Calculations on conduction-band electrons in MgZrPt₂Sb₂ (I-42d) with r²SCAN with spin–orbit coupling (remark: The undoped crystal's own electrons and holes change the coefficient by 10 μV/K or more up to 10¹⁸ per cm³ at 600 K and up to 10¹⁹ at 900 K, and the second set's often at heavier doping and lower temperature too. Those values, of which some even have their sign reversed, hang on the gap, and on giving electrons and holes the same relaxation time. HSE06 gives these bands a gap of 0.46 eV) yield a peak τ-scaled power factor σS²/τ at room temperature under the constraint abs(S) ≥ 100 μV K⁻¹ of 1.1 ×10¹⁰ W/(m K² s).
With optB88-vdW, we obtain for GePb₅C₅Sn (Pmm2) a DOS near EF (about ±0.4 eV) of 0.159 states/eV per atom.
Calculations on the random-alloy phase of Cu₁₋ₓRhₓ (x = 0.746) (Fm-3m) with r2SCAN yield a ⟨dNN(Cu–Cu)⟩ of 2.62 Å, a ⟨dNN(Cu–Rh)⟩ of 2.66 Å and a ⟨dNN(Rh–Rh)⟩ of 2.66 Å.
Experiment gives BN (hexagonal, P63/mmc) a band gap of 6.0 eV (direct). Calculations on w-BN with GW (G₀W₀@r²SCAN) yield a calculated electronic band gap of 7.37 eV.
With r2SCAN, we obtain for Pd4AuSn (C2/m) a reflectance (λ = 450 nm) of 52 %, a reflectance (λ = 550 nm) of 58 %, a reflectance (λ = 633 nm) of 62 % and a reflectance (λ = 650 nm) of 63 %.
Calculations on Tl₂CeAg₂Se₄ (C2/m) with r²SCAN+rVV10 yield a ΔE_hull of 0.0 meV/atom, a crystal binding energy relative to isolated atoms of 3.77 eV atom⁻¹, a density ρ of 7.57 g/cm^3 and a formation energy per atom including spin-orbit coupling of -0.827 eV atom⁻¹.
With r²SCAN+rVV10, we obtain for tetragonal CoPt(100)/monoclinic Bi₂Se₃O₁₀(100) (remark: this method failed a lab check: work of separation) an interfacial work of separation of 1.88 J/m2.
Calculations on orthorhombic SrNbO₃(010)/cubic Rh₂P(100) with r²SCAN+rVV10 yield an interfacial work of separation of 3.91 J/m2, a shortest nearest-neighbor distance across the interface of 2.27 Å and a Φ(SrNbO₃) − Φ(Rh₂P) of -2.93 eV.
With GAM, we obtain for CoAg2Cu2 (I4/mmm) a magnetic moment of 0.35 Bohr magnetons per atom.
With r²SCAN+rVV10, we obtain for BaCu₂SnSe₄ (Ama2) (at 300 K) a cubic-to-harmonic force ratio in percent at classical thermal displacements of 24, a 100 × τ_4ph⁻¹/τ_total⁻¹ for heat-carrying modes of 8 and a percentage contribution of tunneling to thermal conductivity of 12.
With LDA, we obtain for Hf₂MoNi (P4/mmm) (remark: doubtful: differences from other cells or methods may come from unequal k-meshes, smearings or other settings) a lowest optical phonon frequency at Γ (imaginary shown as negative) of 72.30 cm-1.
With PBEsol, we obtain for Mg10N (R-3m) a room-temperature resistivity of 9.4 μΩ-cm.